Crystal; Space group; Case; Method; Remark; Result
hexagonal Ba2Mg6Al3; P-62m, hexagonal; -; r²SCAN; -; DOS at the Fermi level 0.67 per eV per atom
trigonal CaMgInSiAs; P3m1, trigonal; -; r²SCAN; -; "hydrogenic donor binding energy 15.6 meV; hydrogenic donor radius 21.2 Å; static permittivity εs in the screened Coulomb potential of a point charge 20.2"
cubic Zr3SnC; Pm-3m, cubic; -; r²SCAN; -; net spin moment 0.00 μ_B/atom
tetragonal Ag2MgSnS4; P-42m, tetragonal; electrons; r²SCAN + spin-orbit coupling; The undoped crystal's own electrons and holes change the coefficient by 10 μV/K or more up to 10¹⁸ per cm³ at 900 K, and the second set's often at heavier doping and lower temperature too. Those values hang on the gap, and on giving electrons and holes the same relaxation time. r2SCAN usually makes a gap too narrow. HSE06 gives these bands a gap of 1.58 eV; maximum PF/τ at 300 K with a Seebeck coefficient of at least 100 μV/K in magnitude 3.0 ×10¹⁰ W/(m K² s)
orthorhombic K3ErSi3O8(OH)2; Pnma, orthorhombic; Er on the K site, direct coordinates 0.13 0.25 0.08, Wyckoff symbol 4c; r²SCAN with HSE06 band edges; further charges may be stable; "zero-phonon line for hole capture in charge state +1 5.25 eV; mean phonon energy Eph for capture of a hole by the +1 charge state 67 meV; peak emission energy Eem for hole capture at charge +1 (if radiative) 3.84 eV; photoluminescence linewidth at 300 K for recombination of a valence-band hole with the defect in charge state +1 0.78 eV"
monoclinic C8H10N4Se2; C2/c, monoclinic; -; r²SCAN+rVV10; -; "hole effective mass along a direction 5° from [101] 0.82 m₀; hole mass along the b-axis 2.0 m₀; hole effective mass along a direction 9° from [10−1] 2.8 m₀"
tetragonal CaMgZnSi2; I-4m2, tetragonal; using the CaAgZnSi2 cell parameters; MACE-MPA-0 (machine-learned potential); -; "C44 31.03 GPa; VRH Poisson's ratio 0.289; polycrystalline P-wave velocity 6.004 km s⁻¹; S-wave velocity of the polycrystalline material 3.270 km s⁻¹; Debye temperature ΘD from the average sound velocity 408.9 K"
monoclinic AuCl3; P21/c, monoclinic; -0.5% strain applied along the [100] axis; HSEsol; -; calculated smallest valence-to-conduction band gap at the same k-point 2.634 eV
tetragonal Nb8Pd; I4/mmm, tetragonal; -; r²SCAN; -; "elastic tensor component C11 262 GPa; elastic tensor component C12 154 GPa; elastic tensor component C13 140 GPa; elastic tensor component C33 261 GPa; elastic tensor component C44 44.2 GPa; elastic tensor component C66 50.1 GPa"
a-Sb12Te49Se39; -; -; r²SCAN+rVV10; "a learned potential made the glass; its conductivities tend to be high"; "κ_min (Cahill-Pohl, 300 K) 0.23 W/m·K; high-temperature limit of the Cahill-Pohl minimum thermal conductivity 0.24 W/m·K; longitudinal sound velocity 2.13 km s⁻¹; transverse sound velocity vt 1.14 km s⁻¹"
FeO(SO4); C2/c; -; r²SCAN+U; -; "elastic tensor component C44 22.6 GPa; elastic tensor component C55 65.7 GPa; elastic tensor component C66 39.1 GPa; elastic tensor component C15 6.2 GPa; elastic tensor component C25 17.0 GPa; elastic tensor component C35 -15.9 GPa"
monoclinic Sn2Zn2S2TeSe; Pm, monoclinic; -; LDA; -; directionally averaged hole effective mass (harmonic mean) 0.153 m₀
orthorhombic Y2In5Ge; Pmmm, orthorhombic; -; r²SCAN; -; DOS at the Fermi level 0.37 per eV per atom
orthorhombic ScMgAgSn; Pmmm, orthorhombic; -; r²SCAN; -; density of states at the Fermi energy including spin-orbit interaction 0.41 per eV per atom
Ta2MoC3; Immm; -; r²SCAN; -; volume 10.9 Å^3/atom
monoclinic RbAuI2Cl2; P21/c, monoclinic; -; r²SCAN+rVV10; -; "average Bader volume per Rb atom 29.5 Å3; average Bader volume per Au atom 25.2 Å3; average Bader volume per I atom 45.5 Å3; average Bader volume per Cl atom 33.5 Å3"
tetragonal La2MnO4; I4/mmm, tetragonal; -; PET-OMat-S (machine-learned potential); not the ground state; lowest zone-center optical phonon frequency (negative if imaginary) 110.2 1/cm
hexagonal YNbB4; P6/mmm, hexagonal; -; r²SCAN; -; "optical dielectric constant (real part, 633 nm) 2.3; imaginary part of the relative permittivity at 633 nm 22"
BeCuGaTe3; Cc; -; MS1; -; electron effective mass m* 0.25 m₀
monoclinic Ga2TeSe2; Cc, monoclinic; -; r²SCAN+rVV10; -; "conduction-band density-of-states effective mass 0.15 m₀; Nc at 300 K 1.4e+18 cm⁻³; energy offset of the second conduction band from the first 0.43 eV; hole effective mass 0.71 m₀; valence band DOS mass 1.5 m₀; 300 K effective density of valence-band states NV 4.7e+19 cm⁻³"
a-SiO2/largely crystalline HfO2 with a dipole layer of mixed oxide, 50% La plus 50% Y; -; -; r²SCAN; a learned potential made the glass; "threshold-voltage change (ΔVTH) -0.470 V; additional thickness 2.776 Å; excess energy per cation over the crystalline oxide -0.273 eV"
monolayer GaS on Hf(0001); -; -; r²SCAN+rVV10; the sheet didn't stay whole; "Wad (unrelaxed) 5.50 J/m²; vertical distance between the monolayer and the surface 1.85 Å; work function Φ of the contact 4.60 eV; vacuum level change (sheet-covered minus bare surface) 0.417 eV"
Hf2Ta2AlC3; P63/mmc; -; r²SCAN; metallic, and in good metals electrons carry most of the heat; "Pugh's ratio B/G 1.32; longitudinal speed of sound 6.04 km s⁻¹; S-wave velocity VS 3.71 km s⁻¹; mean sound speed 4.09 km s⁻¹; Debye temp. 512 K; minimal lattice thermal conductivity (k_min) 1.3 W/m·K"
orthorhombic Eu2O2(CO3); Cmcm, orthorhombic; -; r²SCAN; -; "O 2p PDOS per atom integrated over occupied states 4.7; band center ε_2p − E_VBM of occupied O states -3.08 eV"